Calculated properties

formula & symmetry & case & functional & remark & result \\
\hline
Zr$_{10}$Ga$_{6}$N (zirconium gallium nitride) & P$\bar{3}$1m, no. 162 & (10$\bar{1}$0) facet, 2 Ga termination above 2 Zr & DFT-r2SCAN & - & outward shift δz of outer Ga atoms with respect to mid-slab -0.01 Å \\
Zr$_{5}$Pb$_{3}$Se (zirconium lead selenide) & P6$_{3}$/mcm, no. 193 & - & DFT-r2SCAN & - & C11 210 GPa; C12 81.9 GPa; C13 55.1 GPa; C33 191 GPa; C44 58.2 GPa \\
Zn(C$_{4}$H$_{6}$N$_{2}$)(HPO$_{3}$) & P2$_{1}$/c, no. 14 & - & r2SCAN+rVV10 & - & enthalpy of formation -0.63 eV/atom \\
BaO$_{2}$(001) [I4/mmm] covered by Ti$_{5}$Si$_{3}$(10$\bar{1}$0) [P6$_{3}$/mcm] & - & - & r2SCAN+rVV10 & this method failed a lab check: work of separation & interfacial work of separation 6.78 J/m^2 \\
AgAlTe2 & I-42d & temperature: 600, bands: hse06, carriers: holes, doping: 19 & phonons at Γ and the response to a field (r2SCAN+rVV10) & - & total (electronic + ionic) dielectric constant passed to AMSET 9.4; polar phonon effective energy ħω_eff 29 meV \\
KCrHfS$_{4}$ (potassium chromium hafnium sulfide) & Pm, no. 6 & - & r2SCAN shifted to the HSE06 gap & - & theoretical absorption onset relative to the band gap 0.20 eV; photon energy at which the direct absorption coefficient reaches 10 μm⁻¹ 2.63 eV; direct absorption coefficient at 589 nm 0.00 per μm; limiting efficiency of a 0.5-micrometre-thick solar cell based on the direct absorption spectrum 13.6 % \\
intermetallic HfLi$_{2}$Ag$_{2}$Hg & Cm, no. 8 & - & DFT-r2SCAN & - & enthalpy of formation -0.01 eV/atom \\
YAsO$_{3}$ & P2$_{1}$/m, no. 11 & - & r2SCAN+SOC & - & valence-band spin splitting Δ$_{v}$ 0.00 meV; linear-in-k valence-band spin-splitting parameter 0.00 eV Å; spin-orbit-induced spin splitting in the conduction band 0.00 meV; spin-splitting strength α in the conduction band 0.00 eV Å \\
Ti$_{3}$TaSe$_{8}$ (titanium tantalum selenide) & R$\bar{3}$m, no. 166 & - & r2SCAN+rVV10 & - & density of states at the Fermi level 0.42 per eV per atom \\
RbMg$_{4}$Sb$_{3}$ (rubidium magnesium antimonide) & P4/mmm, no. 123 & - & r2SCAN+rVV10 & - & vibrational free energy at 50 K 27 meV per atom; vibrational free energy at 100 K 21 meV per atom; vibrational free energy at 200 K -3 meV per atom; vibrational free energy at 298 K -38 meV per atom; vibrational free energy at 600 K -187 meV per atom; vibrational free energy at 1000 K -445 meV per atom \\
VTaCSe$_{2}$ & P3m1, no. 156 & - & HSE06+D3(BJ) & - & frequency of the lowest Γ-point optical mode (negative values denote imaginary frequencies) 117.6 cm-1 \\
intermetallic ZrIrPdAl & F$\bar{4}$3m, no. 216 & - & DFT-r2SCAN & - & a 6.375 Å; density ρ 10.69 g cm⁻³; mean nearest-neighbor separation 2.760 Å \\
intermetallic CoPt$_{4}$Pd & P4/mmm, no. 123 & - & PET-OMat-S (machine-learned potential) & - & shear modulus (VRH average) 67.22 GPa; Hill Young's modulus E$_{H}$ 181.7 GPa; elastic constant C$_{11}$ 352.3 GPa; elastic constant C$_{12}$ 114.0 GPa; elastic constant C$_{13}$ 161.9 GPa; elastic constant C$_{33}$ 259.5 GPa \\
intermetallic BaPdTl(011) slab & Pbcm, no. 57 & - & DFT-r2SCAN & - & γ$_{surf}$ 0.55 J/m^2 \\
CsAu(110) [Pm$\bar{3}$m] covered by TaB$_{2}$(10$\bar{1}$1) [P6/mmm] & - & - & r2SCAN+rVV10 & - & shortest distance across the interface 2.48 Å; interface dipole potential 1.98 eV \\
V$_{3}$SiGe$_{5}$ & C2, no. 5 & - & DFT-PBEsol & - & density of electronic states g(E) within roughly 0.4 eV on either side of the Fermi level 0.516 states/eV per atom; mixing enthalpy with respect to P6422 VSi$_{2}$ and P6422 VGe$_{2}$ 14.50 meV per atom \\